Calculated properties

GGA-PBEsol run on HfNb4Mo in P4/mmm finished: formation enthalpy = 0.01 eV/atom
r2SCAN+rVV10 run on FrAg2Br3 in Cmcm finished: formation enthalpy = -0.94 eV/atom
r²SCAN run on Ti4TaN6 in C2/m finished: formation enthalpy = -1.71 eV/atom
r²SCAN run on Hg4Sn3PbS4 in P3m1 (remark: doubtful: it relaxed to a cell whose proportions differ from the given one's by over 8%) finished: formation enthalpy = -0.25 eV/atom
MS0 run on Ga3AlP3As in Amm2 finished: formation enthalpy = -0.49 eV/atom
r²SCAN run on Zr6CuIn2 in P-62m finished: formation enthalpy = -0.23 eV/atom
r²SCAN run on VCrAl in I4mm finished: formation enthalpy = -0.22 eV/atom
BEEF-vdW run on HfZrGe in P4/nmm finished: formation enthalpy = -0.54 eV/atom
r²SCAN run on SnOF2 in C2/c finished: formation enthalpy = -2.30 eV/atom
r2SCAN+D3(BJ) run on Nb2Se in P4/nmm finished: formation enthalpy = -0.63 eV/atom
r²SCAN run on Ru3B4 in P63/mmc finished: formation enthalpy = -0.23 eV/atom
r²SCAN run on B2 MgAg in Pm-3m finished: formation enthalpy = -0.21 eV/atom; vs expt.: formation enthalpy = -37.6 kJ/mol, or -0.195 eV/atom (B2)
rev-vdW-DF2 run on Zr2TiSn2Se10 in P3m1 finished: formation enthalpy = -0.89 eV/atom
RPA@r2SCAN run on Co3Zn2Sn in P-3m1 finished: formation enthalpy = 0.00 eV/atom
r2SCAN+D3(BJ) run on MgAgP in P4/nmm finished: formation enthalpy = -0.35 eV/atom
LDA run on Fe2Pd6CuAg in Cm (remark: doubtful: it includes the strain energy of another functional's geometry) finished: formation enthalpy = 0.00 eV/atom
r2SCAN+rVV10 run on Li3VS4 in P-43m finished: formation enthalpy = -1.23 eV/atom
r²SCAN run on CaSnGeO5 in C2/c finished: formation enthalpy = -2.30 eV/atom
r²SCAN run on K5YbMo4O16 in C2/c finished: formation enthalpy = -2.40 eV/atom
r²SCAN run on PbMg(TeO3)2 in P212121 finished: formation enthalpy = -1.52 eV/atom
r²SCAN run on AgHgPO4 in Fdd2 finished: formation enthalpy = -1.41 eV/atom
AM05 run on MgLaYAl in F-43m finished: formation enthalpy = -0.26 eV/atom
rMS-RPBEl run on Ti3GaVSe8 in R3m (remark: doubtful: it includes the strain energy of another functional's geometry) finished: formation enthalpy = -0.94 eV/atom
r²SCAN run on Sr3Ag2Fe2O5Se2 in I4/mmm finished: formation enthalpy = -1.91 eV/atom
r²SCAN run on La6Mg23S in Fm-3m finished: formation enthalpy = -0.29 eV/atom
r2SCAN+rVV10 run on C13H9CdN5S5 in P-1 finished: formation enthalpy = 0.05 eV/atom
rev-vdW-DF2 run on spinel cobalt(II) chromite finished: formation enthalpy = -1.78 eV/atom; vs expt.: formation enthalpy = -2.1284 eV/atom (298.15 K)
r²SCAN run on Nb2Mo2N3 in I4/mmm finished: formation enthalpy = -0.76 eV/atom
r²SCAN run on Ca5Ag6In in Immm finished: formation enthalpy = -0.27 eV/atom
r²SCAN run on Au6ZnAl in P-6m2 finished: formation enthalpy = -0.16 eV/atom
r²SCAN run on Zr3C2N in P-3m1 finished: formation enthalpy = -1.37 eV/atom
r2SCAN+rVV10 run on KSrBi in Pnma finished: formation enthalpy = -0.88 eV/atom